First-principles data

Calculations on Pb1 Sr1 (space group Cmcm) with PET-OMAD-S (machine-learned potential) yield a shear modulus (Hill average) of 15.88 GPa, a Young's modulus (Hill average) of 39.85 GPa, a Poisson's ratio (Hill average) of 0.255, a longitudinal speed of sound in a polycrystal of 2.642 km/s, a transverse speed of sound in a polycrystal of 1.515 km/s and an elastic Debye temperature of 152.6 K.

With DFT-HSE06, we obtain for HBO2 (metaboric acid) (space group P212121) a calculated least direct gap of 8.96 eV.

Calculations on Ca1 Ge1 O5 Zr1 (space group P-1) with DFT-HSE06 yield a calculated least direct gap of 5.68 eV.

Calculations on Ba1 Pd1 (space group Fm-3m) with r2SCAN+rVV10 yield a volume of 32.4 Å³ per atom.

Calculations on C1 Hf2 N2 Nb1 (space group P-3m1) with DFT (LDA) yield a volume of 11.1 Å³ per atom.

With r2SCAN+U, we obtain for K2 Ni1 O3 (space group Imma) a density of 3.63 g/cm³.

With DFT-r2SCAN, we obtain for LaLuWO6 (space group P21) a density of 7.52 g/cm³, an energy above competing phases of 14 meV/atom and a cohesive energy of 6.96 eV/atom.

With DFT-r2SCAN, we obtain for C1 Cl2 Zr2 (space group P-3m1) a net magnetic moment of 0.00 μB per atom.